{"compound": "WMn2Ni9", "space_group": "#123", "method": "DFT-r2SCAN", "unit-cell volume (Z = 1) [Å³]": 136.6}
{"compound": "sinoite (disilicon dinitride oxide)", "method": "DFT (LDA)", "unit cell volume (Z = 4) [Å³]": 235.0}
{"compound": "Si3O6Se", "space_group": "#8", "method": "r2SCAN+rVV10", "unit cell volume [Å³]": 1568, "number of formula units Z": 8, "volume per atom [Å³]": 19.60}
{"compound": "SnGeTeSe", "space_group": "#1", "method": "DFT-PBE", "conventional cell volume [Å³]": 236.3, "number of atoms in the cell": 8}
{"compound": "Ba6Bi13Se26", "space_group": "#6", "method": "r2SCAN+rVV10", "unit cell volume (Z = 1) [Å³]": 1360, "volume per atom [Å³]": 30.22}
{"compound": "Zr4CoIr", "space_group": "#97", "method": "PET-OMat-S (machine-learned potential)", "volume of the conventional unit cell (12 atoms) [Å³]": 234.2}
{"compound": "AlIn3O4", "space_group": "Amm2", "method": "SG4", "cell volume V [Å³]": 267.7, "number of formula units Z": 2, "volume per atom [Å³]": 16.73}
{"compound": "Ru5Al3", "space_group": "#65", "method": "PET-OMat-S (machine-learned potential)", "remark": "not the ground state", "conventional cell volume (Z = 2) [Å³]": 220.9}
{"compound": "Ga5NAs4", "space_group": "#160", "method": "PET-OMAD-S (machine-learned potential)", "unit cell volume (hexagonal axes, 30 atoms) [Å³]": 609.3}
{"compound": "monticellite (calcium magnesium orthosilicate)", "method": "DFT-r2SCAN", "conventional cell volume (Z = 4) [Å³]": 339.9}
{"compound": "Pt2Co", "space_group": "#139", "method": "DFT-PBEsol", "cell volume (Z = 2) [Å³]": 81.81}
{"compound": "ErFeSi", "space_group": "#62", "method": "DFT-PBE", "unit-cell volume [Å³]": 195.4, "number of formula units Z": 4}
{"compound": "Au4O3S3", "space_group": "#5", "method": "DFT (LDA)", "unit cell volume [Å³]": 324.8, "number of formula units Z": 2, "volume per atom [Å³]": 16.24}
{"compound": "NiAuO2", "space_group": "#194", "method": "r2SCAN+U", "cell volume (8 atoms) [Å³]": 92.56}
{"compound": "La4MgMo2O12", "space_group": "R-3", "method": "r2SCAN+U", "volume of the conventional unit cell (hexagonal axes) [Å³]": 718.8, "number of atoms in the cell": 57}
{"compound": "Fe4PtPd3", "space_group": "#123", "method": "EAM (force field)", "volume of the unit cell (8 atoms) [Å³]": 105.7, "volume per atom [Å³]": 13.21}
{"compound": "Zn6SeTe5", "space_group": "#8", "method": "DFT-PBEsol", "conventional cell volume [Å³]": 647.1, "number of atoms in the cell": 24}
{"compound": "AgBS2", "space_group": "#122", "method": "DFT-PBEsol", "unit-cell volume [Å³]": 250.8, "number of formula units Z": 4}
{"compound": "Ge5SSe3Te", "space_group": "R3m", "method": "DFT-r2SCAN", "volume of the unit cell (hexagonal axes, 30 atoms) [Å³]": 720.9}
{"compound": "W2Nb3C5", "space_group": "#166", "method": "PET-OMAD-S (machine-learned potential)", "conventional cell volume (hexagonal axes, 30 atoms) [Å³]": 321.5}
{"compound": "CsBaBi6", "space_group": "#166", "method": "DFT-r2SCAN", "volume of the unit cell (hexagonal axes) [Å³]": 1905, "number of atoms in the cell": 48}
{"compound": "hcp Nb", "space_group": "P63/mmc", "method": "DFT-PBE", "cell volume [Å³]": 37.73, "number of atoms in the cell": 2, "volume per atom [Å³]": 18.87}
{"compound": "Cd3S2Se", "space_group": "#43", "method": "DFT-PBEsol", "unit cell volume [Å³]": 2475, "number of atoms in the cell": 96}
{"compound": "Ba3CaSe4", "space_group": "#123", "method": "PET-OMat-S (machine-learned potential)", "volume of the conventional unit cell [Å³]": 280.1, "number of formula units Z": 1}